Simulation summary

rVV10 gives cadmium telluride (space group I4/mmm) a volume of the conventional unit cell of 257.0 Å³, a number of formula units Z of 4 and a volume per atom of 32.12 Å³.
r2SCAN gives Sr$_3$AlSbO$_7$ (space group I4mm) a unit cell volume (24 atoms) of 315.1 Å³.
MACE-MPA-0 (machine-learned potential) predicts that RuAg$_2$Cu$_3$ (space group P3m1) has a unit cell volume of 86.65 Å³ and a number of atoms in the cell of 6.
PBEsol gives Al$_4$AsN$_3$ (space group P3m1) a unit cell volume (Z = 1) of 105.1 Å³.
r2SCAN+rVV10 gives In5BiSe (space group P3) a unit cell volume (63 atoms) of 1807 Å³.
r2SCAN predicts that antifluorite lithium telluride (space group Fm$\bar{3}$m) has a unit cell volume (12 atoms) of 276.1 Å³.
r2SCAN gives CoPd$_2$ (space group I4/mmm) a volume of the unit cell (6 atoms) of 82.68 Å³.
r2SCAN predicts that Mn$_5$Co$_8$Ge$_3$ (space group Cmmm) has a unit cell volume of 367.7 Å³, a number of formula units Z of 2 and a volume per atom of 11.49 Å³.
MACE-MPA-0 (machine-learned potential) predicts that MgTi3Fe8 (space group R3m) has a unit cell volume (hexagonal axes, Z = 3) of 472.4 Å³.
AM05 gives iron aluminate (space group Fd$\bar{3}$m) a cell volume V (56 atoms) of 538.7 Å³.
r2SCAN+rVV10 gives Li$_6$TlSn (space group R$\bar{3}$m) a cell volume (hexagonal axes) of 427.9 Å³, a number of atoms in the cell of 24 and a volume per atom of 17.83 Å³.
r2SCAN gives NaCu$_4$P$_2$ (space group P4$_2$/mnm) a conventional cell volume (14 atoms) of 193.2 Å³.
PBEsol gives SnSiO$_4$ (space group P2$_1$) a volume of the unit cell of 215.6 Å³, a number of formula units Z of 2 and a volume per atom of 17.97 Å³.
r2SCAN+rVV10 gives Ba$_2$SeF$_2$ (space group I4/mmm) a cell volume (Z = 2) of 239.8 Å³.
PBEsol predicts that CdHgSSe (space group Pmm2) has a unit cell volume of 214.9 Å³, a number of atoms in the cell of 8 and a volume per atom of 26.87 Å³.
r2SCAN predicts that PtRhO$_4$ (space group I4$_1$md) has a conventional cell volume of 255.1 Å³ and a number of atoms in the cell of 24.